r2SCAN+rVV10 run on WTeSe (C2/m) finished: volume = 24 Å³/atom
DFT (PBEsol) run on NaAcSbH (P-6m2) finished: volume = 23 Å³/atom